Calculated properties

AgScTe2 (I-42d) by r2SCAN -> ΔH_f -0.80 eV/atom
ZnTeO4 (P2/c) by r2SCAN shifted to the HSE06 gap -> refractive index at 589 nm in a direction 21° from the a axis 2.03, refractive index n along [010] at λ = 589 nm 2.07, refractive index n for 589 nm light polarised at 25° to the c axis 2.10
Al4(P2S6)3 (C2), Br on S's site, site 4c at 0.08 0.02 0.76 by r2SCAN+rVV10 with HSE06 band edges -> transition level ε(0/+) measured from the VBM 1.92 eV, transition level ε(0/+) measured down from the CBM 1.29 eV, transition level ε(-/0) measured from the VBM 2.07 eV, transition level ε(-/0) measured down from the CBM 1.13 eV
TbIr2Ge2 (P4/nmm) by r2SCAN -> N(E_F) with SOC 0.46 per eV per atom
Sc2ZrRu3 (P-3m1) by r2SCAN -> product of resistivity and electron mean free path along the least favourable axis 9.64 ×10⁻¹⁶ Ω m²
melt-quenched amorphous 67ZnO-20WO3-13GeO2 (mol%) by r2SCAN+rVV10 (remark: a learned potential made the glass; this method failed its lab check; its conductivities tend to be low) -> κ at room temperature in the Allen-Feldman model 0.614 W/(m K), coefficient of thermal diffusivity at room temperature 0.252 mm²/s
BaNi3(P2O7)2 (P2_1/c) by r2SCAN+U -> E_hull 0.0 meV/atom, mass per unit volume 4.24 g/cc
Cs2BeCrSe4 (Fddd) by r2SCAN+rVV10 -> total magnetic moment per atom 0.25 μB per atom
CaCuAu4Zn2 (R-3m) by r2SCAN -> N(E_F) with SOC 0.33 per eV per atom
Li2SiO3 (Cmc21), at 600 K by r2SCAN -> 50% thermal conductivity accumulation frequency at 100 nm grain size 122 cm⁻¹, 90% thermal conductivity accumulation frequency at 100 nm grain size 416 cm⁻¹
Ni3Sn (Pmmn) by r2SCAN -> lattice parameter a 4.230 Å, b-axis length 5.288 Å, c 4.494 Å, mass per unit volume 9.739 g/cc, average distance from each atom to its closest neighbor 2.533 Å, mean bond length at the Ni site for 12-fold coordination 2.607 Å
Cu2ZrSe3 (P21/m) by r2SCAN+rVV10 shifted to the HSE06 gap -> RI (long-wavelength limit) 3.10, high-frequency dielectric constant ε_∞ 9.58, refractive index n (λ = 589 nm) 3.23, Δn(λ → ∞) 0.555, birefringence Δn at 589 nm 0.935, direct absorption edge (α = 1 μm⁻¹) 1.09 eV
DyHoTm2N4 (P2/m) by HSE06 (remark: 4f levels left out) -> calculated band gap 0.93 eV
KLiMn5Cu2As5 (P4/nmm) by r2SCAN -> shear modulus μ 23 GPa, elastic modulus (E) 59 GPa
Cs3NaPu2O9 (P-3m1) by HSE06 -> calculated smallest valence-to-conduction band separation at the same k-point 2.72 eV
PrRu2P2 (I4/mmm) by r2SCAN -> mean interband ε″ (800–2500 nm) 16
C14H24Ag2F4O4S4 (P-1), CB electrons by r2SCAN+SOC (remark: The electrons are so heavy that they may hop rather than move in bands, which the calculation assumes) -> Seebeck coefficient at 600 K and a carrier concentration of 1e+18 cm⁻³ -712 μV/K, Seebeck coefficient at 600 K and a carrier concentration of 1e+19 cm⁻³ -514 μV/K, Seebeck coefficient at 600 K and a carrier concentration of 1e+20 cm⁻³ -314 μV/K, Seebeck coefficient at 600 K and a carrier concentration of 1e+21 cm⁻³ -98 μV/K
CsCuInP6O18 (P-1) by r2SCAN -> energy separation to the next valence band of the same spin 0.87 eV, ΔE to VB top of opposite spin 0.68 eV
Sc3Hf2TiN6 (C2/m) by r2SCAN -> nearest-neighbour Hf–N distance 2.18 Å, nearest-neighbour Ti–N distance 2.20 Å, nearest-neighbour Sc–N distance 2.21 Å
Ba4BiTe2Cl (I4/mmm) by r2SCAN+rVV10 -> E_hull 49 meV/atom, atomisation energy per atom 4.20 eV/atom, mass per unit volume 5.18 g/cc, E_form (SOC) -1.967 eV/atom
interface of AgNbO3 with NaSbO3, pseudomorphic on NaSbO3(001) by a dielectric-dependent hybrid+SOC -> valence band offset ΔE_v (positive if lower in NaSbO3) 1.98 eV, calculated band gap E_g of AgNbO3 1.98 eV, calculated band gap E_g of NaSbO3 3.82 eV
NaLi2LaBr6 (R3) by r2SCAN -> non-SOC r2SCAN band gap 4.28 eV
C16H16ClNO2S2 (Pc) by r2SCAN+rVV10 -> nitrogen electric field gradient (V_zz) -7.65 ×10²¹ V/m², N quadrupolar asymmetry parameter η_Q 0.17, magnitude of C_Q(N) 3.78 MHz, position of the highest-frequency peak in the nitrogen NQR spectrum 3.00 MHz, chlorine electric field gradient (V_zz) 35.2 ×10²¹ V/m², Cl quadrupolar asymmetry parameter η_Q 0.14
Ca2MgZn4Ga3 (P-4m2) by r2SCAN -> average Bader charge of Ca 1.39 e, average Bader charge of Mg 1.45 e, average Bader charge of Zn -0.58 e, average Bader charge of Ga -0.64 e